beta-vanadium pentoxide (#11), valence-band holes by r2SCAN+SOC → Seebeck coefficient at 600 K and a carrier concentration of 1e+18 cm⁻³ 812 μV K⁻¹, Seebeck coefficient at 600 K and a carrier concentration of 1e+19 cm⁻³ 614 μV K⁻¹, Seebeck coefficient at 600 K and a carrier concentration of 1e+20 cm⁻³ 416 μV K⁻¹, Seebeck coefficient at 600 K and a carrier concentration of 1e+21 cm⁻³ 225 μV K⁻¹
Bi2MnS4 (C2/m) by r2SCAN shifted to the HSE06 gap → theoretical absorption edge offset above E_g 0.41 eV, direct absorption edge (α = 10 μm⁻¹) 2.58 eV, direct absorption coefficient at 589 nm 0.00 per μm, limiting efficiency of a 0.5-micrometre-thick solar cell based on the direct absorption spectrum 13.6 %
(0 0 1) monoclinic NiCu3Ga surface (#8), spin-unpolarized by r2SCAN → surface energy σ 1.70 J m-2
tetragonal Sr2Pd4Bi3Sb (#115) by r2SCAN+rVV10 → Sb NQCC (absolute value) 182 MHz, highest-frequency Sb NQR line 54.7 MHz
tetragonal Ba2In4Ga3Bi (#115) by r2SCAN → ε_2 at 3 eV excluding the intraband (Drude) term 15, ε_2 at 5 eV excluding the intraband (Drude) term 4.8
trigonal Mg6Ag10Ga (#162) by r2SCAN → main component V_zz of the EFG tensor at Mg 0.66 ×10²¹ V/m², Mg-site field-gradient asymmetry parameter 0.05, Mg NQCC (absolute value) 3.16 MHz, highest-frequency Mg NQR line 0.946 MHz, main component V_zz of the EFG tensor at Ga 4.38 ×10²¹ V/m², Ga-site field-gradient asymmetry parameter 0.00
Ti2MnSi3 (P63/mmc) by r2SCAN → net magnetic moment μ 0.00 Bohr magnetons per atom
rhombohedral MgHg2ZnS4 (#160) by r2SCAN → conduction-band effective mass 0.12 m_0
tetragonal Sc2Al (#139) by r2SCAN → ε_2 at 3 eV excluding the intraband (Drude) term 13, ε_2 at 5 eV excluding the intraband (Drude) term 4.6
orthorhombic TiTaW4 (#65) by r2SCAN → shortest W–W distance 2.69 angstrom, shortest Ta–W bond length 2.78 angstrom, shortest Ti–W bond length 2.79 angstrom
orthorhombic Sc5Ga2As2 (#64) by r2SCAN → ρ × λ (worst axis) 59.4 ×10⁻¹⁶ Ω m², current spin polarisation P 75 %
monoclinic Ca3MgRh (#12) by r2SCAN → CIE L* 80, a* coordinate in CIELAB color space 1, CIE b* 3, C* value in CIELAB color space 3